- Na3HoSc2Se6 (C2/m): r²SCAN volume of the unit cell (24 atoms) 569.8 Å³, volume per atom 23.74 Å³
- C<sub>3</sub>Ta<sub>4</sub>Ti<sub>2</sub> (P31m): GGA-PBEsol volume of the unit cell (9 atoms) 119.6 Å³